DFT results

GGA-PBEsol run on HgAg2GeTe4 [I-42m] finished: conventional cell volume = 500.1 Å³, number of formula units Z = 2